Computed values

| formula | symmetry | functional | remark | result |
|---|---|---|---|---|
| NaAuS4O14 | P21/c | DFT-r2SCAN | - | formation energy -1.25 eV per atom |
| ZrYSbO6 | P-31c, trigonal | DFT-r2SCAN | - | incompressibility 153 GPa |
| LaAg3Au | I4mm | DFT-r2SCAN | - | formation energy -0.33 eV per atom |
| NbAgCs2Se4 | Fddd, orthorhombic | r2SCAN+rVV10 | - | Pugh's ratio B/G 2.68; longitudinal sound velocity 2.38 km s⁻¹; transverse sound velocity 1.19 km s⁻¹; average sound velocity 1.33 km s⁻¹; θD 122 K; amorphous limit of the lattice thermal conductivity 0.25 W m-1 K-1 |
| HgRaO2 | R-3m, rhombohedral | DFT-HSE06 | - | calculated bandgap energy 3.64 eV |
| hexagonal TaB2 (10-11) on a cubic AlP (110) substrate | - | r2SCAN+rVV10 with HSE06 band edges | this method failed a lab check: a barrier's change between two metals on one substrate | Schottky barrier to the conduction band 0.52 eV; Schottky barrier to the valence band 1.75 eV |
| Al2ZnCu4Sc | R-3m, rhombohedral | DFT-r2SCAN | - | ρλ along the worst axis 10.8 ×10⁻¹⁶ Ω m² |
| AuGdSrTe2Se | Cmcm, orthorhombic | r2SCAN+rVV10 | - | avg. Bader charge (Sr) 1.50 e; avg. Bader charge (Gd) 1.78 e; avg. Bader charge (Au) -0.34 e; avg. Bader charge (Te) -0.98 e; avg. Bader charge (Se) -1.00 e |
| CuAg2F6 | P21/c, monoclinic | DFT-r2SCAN | - | Ag root mean square displacement (1D RMSD) at 298 K 0.106 Å; Cu root mean square displacement (1D RMSD) at 298 K 0.098 Å; F root mean square displacement (1D RMSD) at 298 K 0.139 Å |
| IrRhBiO6 | P42nm, tetragonal | DFT-r2SCAN | - | average QTAIM atomic volume of Bi 14.2 Å^3; average QTAIM atomic volume of Rh 11.7 Å^3; average QTAIM atomic volume of Ir 12.1 Å^3; average QTAIM atomic volume of O 11.5 Å^3 |
| ZnCuP | C2, monoclinic | DFT-r2SCAN | - | N(EF) 0.015 per eV per atom |
| ZnCoZr6 | I4/mmm, tetragonal | r2SCAN+SOC | - | Co orbital magnetic moment (spin quantization axis along c) 0.059 Bohr magnetons; m_orb(Co) for M ∥ a 0.061 Bohr magnetons |